DFT results

When La5Ru2Au in I4/mcm is calculated with r2SCAN, the E_above_hull is 20 meV per atom, the cohesive energy E_c is 4.91 eV atom⁻¹, the density of states at the Fermi level is 0.70 per eV per atom, the band value of the electronic specific heat coefficient is 13.20 mJ/(mol K²), the ρ is 8.24 g/cm^3 and the E_form (SOC) is -0.456 eV atom⁻¹.
We ran r2SCAN on CaPd3Ge2 in C2/m and found that its E_above_hull is 8 meV per atom, its cohesive energy E_c is 4.40 eV atom⁻¹, its density of states at the Fermi level is 0.42 per eV per atom, its band value of the electronic specific heat coefficient is 5.88 mJ/(mol K²) and its ρ is 7.87 g/cm^3.
When Rb4ZnSb2 in R-3m is calculated with r²SCAN+rVV10, the entropy of lattice vibrations at 50 K is 101.5 J/(mol K), the entropy of lattice vibrations at 100 K is 198.8 J/(mol K), the entropy of lattice vibrations at 200 K is 311.5 J/(mol K), the entropy of lattice vibrations at 298 K is 379.4 J/(mol K), the entropy of lattice vibrations at 600 K is 500.5 J/(mol K) and the entropy of lattice vibrations at 1000 K is 589.4 J/(mol K).
We ran r2SCAN on ordered BaGa2Sn0.5Ge1.5 in P-4m2 and found that its E_above_hull is 92 meV per atom, its cohesive energy E_c is 3.42 eV atom⁻¹, its density of states at the Fermi level is 0.32 per eV per atom, its band value of the electronic specific heat coefficient is 3.85 mJ/(mol K²), its ρ is 6.13 g/cm^3 and its E_form (SOC) is -0.392 eV atom⁻¹.
When CsK2RuCl8 in P2/m is calculated with r²SCAN+rVV10, the E_above_hull is 50 meV per atom, the cohesive energy E_c is 3.19 eV atom⁻¹, the density of states at the Fermi level is 0.16 per eV per atom, the band value of the electronic specific heat coefficient is 4.4 mJ/(mol K²) and the ρ is 3.07 g/cm^3.
We ran PBEsol+DMFT on Y5CoAu4 in P4/mmm and found that its electronic heat capacity coefficient is 26.06 mJ/(mol K²).
We ran PBEsol+DMFT on ZrTi2Te4 in C2/m and found that its electronic heat capacity coefficient is 18.109 mJ/(mol K²).
We ran r²SCAN+rVV10 on BaCaCdSb2 in Cmc21 and found that its entropy of lattice vibrations at 50 K is 38.5 J/(mol K), its entropy of lattice vibrations at 100 K is 96.5 J/(mol K), its entropy of lattice vibrations at 200 K is 173.0 J/(mol K), its entropy of lattice vibrations at 298 K is 221.0 J/(mol K), its entropy of lattice vibrations at 600 K is 307.0 J/(mol K) and its entropy of lattice vibrations at 1000 K is 370.5 J/(mol K).
When BaRh2GaSn in I4mm is calculated with r2SCAN, the E_above_hull is 21 meV per atom, the cohesive energy E_c is 4.49 eV atom⁻¹, the density of states at the Fermi level is 0.38 per eV per atom, the band value of the electronic specific heat coefficient is 4.40 mJ/(mol K²), the ρ is 7.78 g/cm^3 and the E_form (SOC) is -0.684 eV atom⁻¹.
When tin(II) monofluorophosphate (SnPO3F) in P21/c is calculated with r²SCAN+rVV10, the Cv (T = 50 K) is 27.0 J/(mol K), the Cv (T = 100 K) is 53.4 J/(mol K), the Cv (T = 200 K) is 85.2 J/(mol K), the Cv (T = 298 K) is 104.4 J/(mol K), the Cv (T = 600 K) is 131.4 J/(mol K) and the Cv (T = 1000 K) is 142.2 J/(mol K).
We ran r2SCAN on Cs3MgH5 in I4/mcm and found that its Cv (T = 50 K) is 72.0 J/(mol K), its Cv (T = 100 K) is 98.1 J/(mol K), its Cv (T = 200 K) is 133.2 J/(mol K), its Cv (T = 298 K) is 157.5 J/(mol K), its Cv (T = 600 K) is 196.2 J/(mol K) and its Cv (T = 1000 K) is 212.4 J/(mol K).
When CrFe5Pd2 in I4/mmm is calculated with PBEsol+DMFT, the electronic heat capacity coefficient is 120.40 mJ/(mol K²).
We ran PBEsol+DMFT on lacunar spinel V4GaSe8(001) in F-43m (t_film = 5.0 Å) and found that its electronic heat capacity coefficient is 147.5 mJ/(mol K²).
We ran r2SCAN on K2LuIrO6 in Fm-3m and found that its E_above_hull is 7 meV per atom, its cohesive energy E_c is 4.91 eV atom⁻¹, its density of states at the Fermi level is 0.47 per eV per atom, its band value of the electronic specific heat coefficient is 11.2 mJ/(mol K²), its ρ is 6.66 g/cm^3 and its E_form (SOC) is -1.902 eV atom⁻¹.
We ran r2SCAN on SrAgAl in Pnma and found that its E_above_hull is 25 meV per atom, its cohesive energy E_c is 3.02 eV atom⁻¹, its density of states at the Fermi level is 0.35 per eV per atom, its band value of the electronic specific heat coefficient is 2.49 mJ/(mol K²) and its ρ is 4.99 g/cm^3.
We ran r2SCAN on ordered Hf0.25Ti0.75C in Pm-3m and found that its Cv (T = 50 K) is 2.2 J/(mol K), its Cv (T = 100 K) is 10.6 J/(mol K), its Cv (T = 200 K) is 26.2 J/(mol K), its Cv (T = 298 K) is 35.4 J/(mol K), its Cv (T = 600 K) is 45.4 J/(mol K) and its Cv (T = 1000 K) is 48.2 J/(mol K).
We ran PBEsol+DMFT on MgLa2CoCu in P4/mmm (with the lattice vectors of MgLa2CoAg) and found that its electronic heat capacity coefficient is 7.730 mJ/(mol K²).
When ordered HgTe0.5Se0.5 in P-4m2 is calculated with r²SCAN+rVV10, the E_above_hull is 24 meV per atom, the cohesive energy E_c is 1.86 eV atom⁻¹, the density of states at the Fermi level is 0.007 per eV per atom, the band value of the electronic specific heat coefficient is 0.034 mJ/(mol K²), the ρ is 7.93 g/cm^3 and the E_form (SOC) is -0.199 eV atom⁻¹.
When Zr6C3O2N in C2/m is calculated with r2SCAN, the E_above_hull is 14 meV per atom, the cohesive energy E_c is 7.45 eV atom⁻¹, the density of states at the Fermi level is 0.26 per eV per atom, the band value of the electronic specific heat coefficient is 7.4 mJ/(mol K²) and the ρ is 6.90 g/cm^3.
We ran r2SCAN on SrTiSi3O9 in P-6c2 and found that its entropy of lattice vibrations at 50 K is 15 J/(mol K), its entropy of lattice vibrations at 100 K is 56 J/(mol K), its entropy of lattice vibrations at 200 K is 146 J/(mol K), its entropy of lattice vibrations at 298 K is 225 J/(mol K), its entropy of lattice vibrations at 600 K is 413 J/(mol K) and its entropy of lattice vibrations at 1000 K is 575 J/(mol K).
We ran r2SCAN on MgIn2 in Cmcm and found that its E_above_hull is 49 meV per atom, its cohesive energy E_c is 2.23 eV atom⁻¹, its density of states at the Fermi level is 0.40 per eV per atom, its band value of the electronic specific heat coefficient is 2.82 mJ/(mol K²) and its ρ is 5.79 g/cm^3.
When La6SbP2Te3 in C2/m is calculated with r²SCAN+rVV10, the E_above_hull is 13 meV per atom, the cohesive energy E_c is 5.40 eV atom⁻¹, the density of states at the Fermi level is 0.39 per eV per atom, the band value of the electronic specific heat coefficient is 10.9 mJ/(mol K²), the ρ is 6.09 g/cm^3 and the E_form (SOC) is -1.836 eV atom⁻¹.
We ran r2SCAN on BaMg2In4Ga in R-3m and found that its E_above_hull is 144 meV per atom, its cohesive energy E_c is 2.47 eV atom⁻¹, its density of states at the Fermi level is 0.44 per eV per atom, its band value of the electronic specific heat coefficient is 8.24 mJ/(mol K²) and its ρ is 5.40 g/cm^3.
When In3GaAl2P6 in Pmm2 is calculated with r2SCAN, the wavenumber of the lowest-lying optical phonon at the Brillouin zone centre (negative if imaginary) is 57.58 cm^-1, the α_V/3 (300 K) is 4.138 ppm/°C, the thermodynamic Grüneisen parameter γ_th at 300 K is 0.619, the constant-pressure heat capacity at 300 K is 261.8 J/(mol K) and the standard entropy at 298.15 K is 325.1 J/(mol K).
When Ir2RhCo3 in P3m1 is calculated with PBEsol+DMFT, the electronic heat capacity coefficient is 65.76 mJ/(mol K²).
When TiRh5Si in P4/mmm is calculated with r2SCAN, the E_above_hull is 70 meV per atom, the cohesive energy E_c is 5.86 eV atom⁻¹, the density of states at the Fermi level is 0.69 per eV per atom, the band value of the electronic specific heat coefficient is 11.34 mJ/(mol K²) and the ρ is 9.86 g/cm^3.
We ran r2SCAN on cadmium telluride (CdTe) in Cmc21 and found that its α_V/3 (300 K) is 4.946 ppm/°C, its thermodynamic Grüneisen parameter γ_th at 300 K is 0.524, its constant-pressure heat capacity at 300 K is 48.86 J/(mol K) and its standard entropy at 298.15 K is 95.86 J/(mol K). Experiment gives CdTe (F-43m) a standard entropy of 100.42 J/(mol K). Experiment gives CdTe (zincblende, F-43m) a linear thermal expansion coefficient of 4.9 10⁻⁶/K (average), a Grüneisen parameter of -0.85 (low-temperature limit, from thermal expansion) and a heat capacity of 50.64 J/(mol K).
When CaFe2Ga9 in P6/mmm is calculated with r2SCAN, the E_above_hull is 55 meV per atom, the cohesive energy E_c is 3.26 eV atom⁻¹, the density of states at the Fermi level is 0.16 per eV per atom, the band value of the electronic specific heat coefficient is 4.4 mJ/(mol K²) and the ρ is 6.42 g/cm^3.
When Zr4RuAlC2 in P-6m2 is calculated with PBEsol+DMFT, the electronic heat capacity coefficient is 13.784 mJ/(mol K²).
We ran r2SCAN on CuSi in Pnma and found that its E_above_hull is 127 meV per atom, its cohesive energy E_c is 4.21 eV atom⁻¹, its density of states at the Fermi level is 0.13 per eV per atom, its band value of the electronic specific heat coefficient is 0.62 mJ/(mol K²) and its ρ is 5.62 g/cm^3.
When Ca2AuZn6 in P-3m1 is calculated with r2SCAN, the E_above_hull is 57 meV per atom, the cohesive energy E_c is 2.16 eV atom⁻¹, the density of states at the Fermi level is 0.48 per eV per atom, the band value of the electronic specific heat coefficient is 10.08 mJ/(mol K²), the ρ is 6.72 g/cm^3 and the E_form (SOC) is -0.345 eV atom⁻¹.
When NbPtSi2 in P4/nmm (with the lattice vectors of NbNiSi2) is calculated with PBEsol+DMFT, the electronic heat capacity coefficient is 4.968 mJ/(mol K²).